First-principles data

Q: What does DFT-r2SCAN give for Ca2Co2Ge2C (C2/m)?
A: The elastic constant C44 is 66.5 GPa, the elastic constant C55 is 44.1 GPa, the elastic constant C66 is 47.1 GPa, the elastic constant C15 is 2.6 GPa, the elastic constant C25 is 5.7 GPa and the elastic constant C35 is -18.5 GPa.

Q: What does DFT-r2SCAN give for Ca3Rh4Sn2 (C2/m)?
A: The principal EFG component V_zz at the Sn site is 20.8 ×10²¹ V/m² and the EFG asymmetry (Sn) is 0.30.

Q: What does DFT-PBEsol give for YIn4P5 (I-4m2)?
A: The lowest optical-branch frequency at the BZ center (negative for an imaginary mode) is 31.07 cm^-1.

Task: estimate the r2SCAN+rVV10 result for the interface between Ag(111) and MoN(10−11) (δ-MoN type).
Answer: work of separation (WoS) 2.15 J/m2, adhesion work (no more than twice the surface energy of the metal) 2.15 J/m2, contact angle 42.9 degrees and interfacial separation 2.16 Å

Task: estimate the DFT-r2SCAN result for Ta4Cu2N (Fd-3m).
Answer: bandgap calculated with spin–orbit coupling (SOC) 0.00 eV

Q: What does DFT-HSE06 give for RuP3 (P-1)?
A: The calculated bandgap energy is 1.9 eV.

Q: What does r2SCAN+rVV10 give for Im-3m Mo(100) on P21/c La2SiO5(010)?
A: The d_min (film–substrate) is 2.14 Å and the interface dipole barrier is 1.20 eV.

Task: estimate the DFT-r2SCAN result for Er3CrS6 (Pnnm) (at 600 K).
Answer: cubic anharmonic force as a percentage of the harmonic force at classical thermal displacements 21, percentage contribution of four-phonon processes to the scattering of heat-carrying phonons 11 and wave-like tunneling share of κ_L in percent 22